Gd4Zr3O12 in P-1 was studied in r²SCAN, where its elastic constant (C44) equals 82.4 GPa, its elastic constant (C55) equals 80.8 GPa, its elastic constant (C66) equals 93.5 GPa, its elastic constant (C14) equals -6.8 GPa, its elastic constant (C15) equals 0.5 GPa and its elastic constant (C16) equals 1.7 GPa.

Within r²SCAN, U2Os3Si5 in C2/c is found to have a mean Bader basin volume (U) of 19.4 Å³, a mean Bader basin volume (Os) of 21.1 Å³ and a mean Bader basin volume (Si) of 12.8 Å³.

Na2SrMnBr6 in R3 was studied in r2SCAN+U+rVV10, where its energy above hull equals 48 meV/atom and its density equals 3.71 g/cm³.

Within HSE06, RbNaCaCl4 in Imma is found to have a calculated least direct gap of 6.22 eV and a calculated band gap with spin-orbit coupling of 6.09 eV.

Hf2Ti2CN3 in Pmmm was studied in r²SCAN, where its density of states within about 0.2 eV of the Fermi level equals 0.335 states/eV per atom.

Within LDA, a neutral Ag vacancy in Sc4Pd2AgGa in R-3m (32-atom supercell, referenced to the pure elements) (remark: doubtful: it includes the strain energy of another functional's geometry) is found to have a formation energy of 1.48 eV.

Within r²SCAN, Sc5Cu2Te in I4/mcm is found to have an electrons per atom (filled shells, Te 5p) of 4.6 and a band centre from the Fermi level (filled shells, Te 5p) of -4.73 eV.

Nd2WO6 in P212121 was studied in r²SCAN, where its formation energy equals -3.22 eV per atom. When Nd2WO6 (C2/c) is measured, the formation enthalpy is -2831 kJ/mol.

Within r2SCAN+U, Ni17O24 in P2/m is found to have a density of 5.56 g/cm³ and an energy above competing phases of 61 meV/atom.

Cu2GaAlS4 in I-42m was studied in r²SCAN (remark: without LO-TO splitting), where its highest zone-center phonon frequency equals 447 cm⁻¹.

Within r2SCAN+rVV10, Mg2Sn2AsP3 in C2 is found to have a mean electron effective mass of 0.17 electron masses.

Sc2Ni2GeSi in P-6m2 was studied in PET-OMat-S (machine-learned potential) (remark: without LO-TO splitting), where its highest zone-center phonon frequency equals 345 cm⁻¹.